Zr9S2 (space group I4_1/amd, no. 141), at 300 K / r²SCAN / median free path (heat carriers) 61 nm / median speed (heat carriers) 2.8 km/s / median lifetime (heat carriers) 20 ps